Calculated properties

With r2SCAN with HSE06 band edges, we obtain for Mo on Ga2AsSb(001) (remark: this method failed a lab check: a barrier's change between two contacts on one III–V crystal; this method failed a lab check: a barrier's change between two nitrides or other such compounds on Si or Ge) an n-type Schottky barrier height of 0.22 eV and a p-type Schottky barrier height of 0.19 eV.
With r2SCAN with HSE06 band edges, we obtain for the α-FeSi2–CdS(10-10) interface (remark: this method failed a lab check: a barrier's change between two contacts on one III–V crystal; this method failed a lab check: a barrier's change between two nitrides or other such compounds on Si or Ge) an n-type Schottky barrier height of 0.25 eV and a p-type Schottky barrier height of 1.91 eV.
Calculations on PtSi(100) (Pnma) on AlN(0001)B (P6_3mc), lattice match 3 with r2SCAN+rVV10 with HSE06 band edges (remark: this method failed a lab check: a barrier's change between two metals on one substrate) yield an n-type Schottky barrier height of 2.52 eV and a p-type Schottky barrier height of 3.12 eV.
With r2SCAN with hybrid band edges, we obtain for the a-Sm0.7Nb0.3O1.8/4H-SiC heterojunction (remark: a learned potential made the glass; this method failed a lab check: barrier for electrons; 4f levels left out) a CBO (Sm0.7Nb0.3O1.8 relative to 4H-SiC) of -0.08 eV.